Task: estimate the optB88-vdW result for orthorhombic Ti₂Pd₃NiGe₃ (space group Amm2, No. 38) (ε_biax = +3% in the (001) plane, all other strains zero).
Answer: density of states within about 0.2 eV of the Fermi energy 1.010 states/eV per atom

Q: What does r²SCAN+rVV10 give for Fr3P (space group P63/mmc)?
A: The absorption cross section per unit volume of a small sphere in water from 400 to 700 nm is 15 μm²/μm³ and the absorption cross section per unit volume of a small sphere in water from 700 to 1350 nm is 6.2 μm²/μm³.

Task: estimate the r²SCAN result for trigonal K₃LiCr₂O₈ (space group P-3m1, No. 164).
Answer: minimum Cr–O interatomic distance 1.62 Å, minimum Li–O interatomic distance 2.20 Å and minimum K–O interatomic distance 2.60 Å

Q: What does CHGNet 0.3.0+D3(BJ) (machine-learned potential) give for In3AlP3As (space group Cm) (+2.4% biaxial strain in the (010) plane, other dimensions held)?
A: The elastic strain energy is 9.789 meV/atom and the average of the two in-plane principal stresses (tension taken as positive) is 2.478 GPa.